Computed values

[r2SCAN+rVV10] hexagonal WN(10-12) on top of tetragonal Zr3Ge(100): separation work = 5.43 J/m^2, closest atomic contact across the interface = 2.23 Å, contact potential = 0.96 eV